We ran r²SCAN on orthorhombic TaHfBC (Cmcm) and found that its modulus of elasticity in shear is 178 GPa and its E-modulus is 437 GPa.

We ran r²SCAN on orthorhombic Mn<sub>4</sub>YSi<sub>2</sub> (Cmmm) and found that its modulus of elasticity in shear is 80.2 GPa, its E-modulus is 188 GPa, its transverse contraction ratio is 0.17, its ρ<sub>calc</sub> is 5.56 g/cm^3, its bulk modulus of elasticity is 96.1 GPa and its universal anisotropy is 0.47.

When tetragonal Al<sub>3</sub>Zr<sub>6</sub>Hf<sub>2</sub>Y (P4mm) is calculated with r²SCAN, the modulus of elasticity in shear is 53 GPa and the E-modulus is 135 GPa.

When rhombohedral TiCd<sub>2</sub>PbO<sub>6</sub> (R3) is calculated with r²SCAN, the modulus of elasticity in shear is 46 GPa and the E-modulus is 126 GPa.